According to WC, orthorhombic Ag2 Au2 Pd1 Pt1 Y2 in C222, No. 21 has an average DOS within approximately ±0.4 eV of the Fermi level of 0.385 states/eV per atom.

In experiments on Mn1 Pd2 (orthorhombic, Pnma), the ordered moment is 4 μB (powder, for Mn, sample with 32 at% Mn, neutron diffraction). According to rMGGAC, orthorhombic Mn1 Pd2 in Fmmm, No. 69 has an average DOS within approximately ±0.4 eV of the Fermi level of 0.389 states/eV per atom and a largest local spin magnetic moment μ_spin of 4.085 Bohr magnetons.

At the WC level, Nb substituting for Ta in Ta2W3C5 in P-6m2 (25% Nb) shows an average DOS within approximately ±0.4 eV of the Fermi level of 0.423 states/eV per atom.

According to DFT (r2SCAN), a neutral As-on-Zr antisite (As_Zr) in rhombohedral As2 Ti1 Zr1 in R3m, No. 160 (28 atoms per supercell) has an average DOS within approximately ±0.4 eV of the Fermi level of 0.362 states/eV per atom.